1. Ba4LaPu3O12 [C2/m]: r²SCAN+U magnetic moment 0.00 Bohr magnetons per atom
2. F1 O1 Y1 [P2_1/c], v_F center, under the most favorable growth conditions for the defect: r²SCAN with HSE06 band edges (remark: further charges may be stable) defect formation energy of the +1 charge state for EF at the valence band edge -3.74 eV, defect formation energy of the -1 charge state for EF at the valence band edge 5.96 eV